DFT results

crystal & space group & functional & result \\
\hline
C9H10N4O2S & P-1 & HSE06 & calculated E_g (direct) 2.12 eV; calculated E_g^SOC 2.10 eV \\
AlP0.0625Sb0.9375/GaP0.125Sb0.875 on GaSb(001) & - & HSE06 with spin–orbit coupling & CBO (GaP0.125Sb0.875 − AlP0.0625Sb0.9375) -0.519 eV; VBO (AlP0.0625Sb0.9375 − GaP0.125Sb0.875) -0.477 eV; calculated bandgap of AlP0.0625Sb0.9375 1.491 eV; calculated bandgap of GaP0.125Sb0.875 0.495 eV \\
rock-salt ScSe & Fm-3m & r2SCAN & enthalpy of formation -1.8 eV/atom \\
SrCuGa4 & Cmcm & r2SCAN & imaginary part of the interband dielectric function at 0.5 eV 112; imaginary part of the interband dielectric function at 0.75 eV 73; imaginary part of the interband dielectric function at 1 eV 55; imaginary part of the interband dielectric function at 1.25 eV 51; imaginary part of the interband dielectric function at 1.5 eV 41; imaginary part of the interband dielectric function at 2 eV 24 \\